First-principles data

* uvarovite (Ca₃Cr₂Si₃O₁₂): r2SCAN+U elastic constant (C11) 310 GPa, elastic constant (C12) 86.6 GPa, elastic constant (C44) 86.0 GPa [observed: C11 = 304 GPa (uvarovite, garnet, single crystal, 298 K), C12 = 91 GPa (uvarovite, garnet, single crystal, 298 K), C44 = 84 GPa (uvarovite, garnet, single crystal, 298 K)]
* orthorhombic SrZrO₃ (Pnma, #62): HSE06 computed band gap 5.31 eV
* Ti2MoC2N (P63/mmc): r²SCAN shear modulus 187 GPa, Young's modulus 466 GPa
* cubic MnN(111) slab (F4̄3m, #216), N-terminated, with Mn beneath and, on the other side, Mn-terminated, with N beneath: r²SCAN mean surface energy 1.23 J/m², mean tensile surface stress averaged over directions -2.5 N/m
* monoclinic RuO₂ (P2₁/c, #14): PBEsol+U highest polar longitudinal frequency 735 cm-1
* tetragonal LaAgTe (P4/nmm, #129), uniaxial strain ε = +1.5% along [100]: PET-MAD-S 1.6 (machine-learned potential) lowest optical phonon at the zone centre (negative if imaginary) 28.64 cm⁻¹
* orthorhombic SrAu₂GeS₄ (I222, #23): r2SCAN+rVV10 shifted to the HSE06 gap refractive index at long wavelengths 2.55, electronic permittivity 6.49, refractive index at 589 nm 2.74, birefringence at long wavelengths 0.175, birefringence at 589 nm 0.180, onset of direct absorption at 1 per μm 2.81 eV
* triclinic BaHf₁₅O₃₁ (P1, #1): r²SCAN computed band gap with spin-orbit coupling 4.53 eV
* monoclinic PdPt₃Sc₄O₁₄ (C2/m, #12): r²SCAN formation energy -2.04 eV per atom
* 2H-LiNbS₂ (P6₃/mmc, #194), at T = 300 K: r²SCAN frequency below which heat is carried (50%) 132 cm-1, frequency below which heat is carried (90%) 175 cm-1
* monoclinic CuGaTeS (Cc, #9), temperature: 600, bands: hse06, carriers: electrons, doping: 19: AMSET without the carriers' screening of phonons (r2SCAN's bands fitted to HSE06's, with spin-orbit coupling) share of polar phonons in the pure crystal's scattering of electrons at 600 K 89 %, rate at which polar phonons scatter electrons in the pure crystal at 600 K 27.0 per ps, Seebeck coefficient with 10¹⁹ electrons per cm³ at 600 K by AMSET -173 μV/K
* (C8H14N2)Br2 (P-1): r2SCAN+rVV10 vibrational free energy (50 K) 231 meV/atom, vibrational free energy (100 K) 230 meV/atom, vibrational free energy (200 K) 223 meV/atom, vibrational free energy (298 K) 214 meV/atom, vibrational free energy (600 K) 167 meV/atom, vibrational free energy (1000 K) 71 meV/atom
* rhombohedral Si₇C₆Ge (R3m, #160), at p = 1 GPa: LDA (remark: doubtful: the average over energy may be far from the value at the Fermi level itself, and can even change the other way) density of states within about 0.4 eV of the Fermi level 0.124 states/eV per atom
* hexagonal CaPdGe (P6₃/mmc, #194): PBEsol resistivity times mean free path, ρλ (along c) 11.54 10⁻¹⁶ Ω m²
* orthorhombic Y₇Ir₂Te₂ (Imm2, #44): r²SCAN states at the Fermi level per eV per atom of its element (Y 4d) 0.72, states at the Fermi level per eV per atom of its element (Ir 5d) 0.21, states at the Fermi level per eV per atom of its element (Te 5s) 0.008, states at the Fermi level per eV per atom of its element (Te 5p) 0.044
* orthorhombic InB₃P₂Sb₂ (Cmm2, #35): MACE-MPA-0 (machine-learned potential) (remark: doubtful: it relaxed to a cell whose proportions differ from the given one's by over 8%; without LO-TO splitting) highest zone-center phonon frequency 457 cm⁻¹
* orthorhombic ZrNb₅ (Cmmm, #65): r²SCAN nearest neighbours (Nb–Nb) 2.77 Å, nearest neighbours (Zr–Nb) 2.93 Å
* rhombohedral AlF₃(101̄1) on top of rhombohedral Ba₃As₂O₈(0001): r2SCAN+rVV10 with HSE06 band edges valence offset (film less substrate) -8.14 eV, conduction offset (film less substrate) -3.67 eV
* monoclinic Mn₅Ti₃GeO₁₈ (Cm, #8): PBEsol+U, of the electrons alone, at long wavelengths refractive index 2.779, birefringence 0.584
* trigonal InGaTeO₆ (P3̄1c, #163): r²SCAN elastic constant (C11) 327 GPa, elastic constant (C12) 149 GPa, elastic constant (C13) 111 GPa, elastic constant (C33) 222 GPa, elastic constant (C44) 82.7 GPa, elastic constant (C15) 9.0 GPa
* cubic La₃Pd₆Zn₂ (Im3̄m, #229): r²SCAN electrons outside the atoms per formula unit 0.02
* monoclinic Rb₂AgAs₃Se₆ (P2₁/c, #14), Ag_As, 4e site (0.28, 0.09, 0.65): HSE06 transition level above valence band (0/-1) 1.00 eV, transition level below conduction band (0/-1) 1.14 eV, transition level above valence band (-1/-2) 1.10 eV, transition level below conduction band (-1/-2) 1.04 eV
* CsKNa2TeSe (Pm): MACE-MPA-0 (machine-learned potential) bulk modulus 17 GPa
* zinc blende GaAs (F4̄3m, #216), (Cu_Ga–Ga_As) defect complex: HSE06 (remark: Cu_Ga–Ga_As can rearrange into a lower defect) binding energy (positive if they attract) (Fermi level at mid-gap) 0.90 eV, binding energy (positive if they attract) (Fermi level at the conduction band's bottom) -0.40 eV, binding energy (positive if they attract) (between neutral defects) 1.56 eV
* cubic NaLuRuH₆ (F4̄3m, #216), +4.5% shear, axes [110] and [001]: PBEsol lowest optical phonon at the zone centre (negative if imaginary) 132.5 cm⁻¹, mean electronic relative permittivity 5.631, long-wavelength refractive index (mean over directions) 2.373
* TiNbMo (P3m1): r²SCAN electron phonon coupling lambda 0.78, three lowest branches share of lambda 46 %, superconducting temperature 6.7 K, superconducting temperature anisotropic 7.1 K, superconducting temperature by McMillan's formula 7.2 K, superconducting temperature by Allen and Dynes formula 7.5 K
* orthorhombic Ti₂GeSi₃ (Pmmn, #59), at T = 600 K: r²SCAN cubic forces at classical thermal displacements percent of harmonic 20, four phonon percent of heat carrying phonons scattering 12, tunnelling percent of conductivity 4
* Ag₃Sn₀.₂₅Sb₀.₇₅ (Pmmn, #59), chemically disordered alloy: r²SCAN mixing energy 0.1 meV/atom, interaction parameter 0.001 eV per shared site, density 9.56 g/cm³, volume above Vegard's law 0.0 %
* monoclinic Cu₂HfS₃ (P2₁/m, #11): HSE06 computed band gap 1.40 eV
* orthorhombic Cu₂MgTiS₂Se₂ (Fmm2, #42): r²SCAN lowest optical phonon at the zone centre (negative if imaginary) 59.33 cm⁻¹
* trigonal NiS₂O₆F₂ (P3̄, #147), at T = 300 K: r2SCAN+U+rVV10 median free path (heat carriers) 15 nm, median speed (heat carriers) 2.6 km/s, median lifetime (heat carriers) 5.0 ps
* trigonal BaGe₄O₉ (P321, #150), As_Ge, at (x, y, z) = (0.15, 0.66, 0.59), Wyckoff 6g: r2SCAN with HSE06 band edges (remark: The perfect crystal gains by a distortion that a defect or a carrier set off in another calculation, so it is probably unstable at 0 K, and these numbers are for the undistorted form) zero phonon line (hole capture at charge -1) 3.28 eV, relaxation energy (hole capture at charge -1) 1.58 eV, mean phonon energy (hole capture at charge -1) 53 meV, lower bound on the Huang Rhys factor (hole capture at charge -1) 29.9, classical barrier to nonradiative capture (hole capture at charge -1) 0.46 eV, emission peak if radiative (hole capture at charge -1) 1.70 eV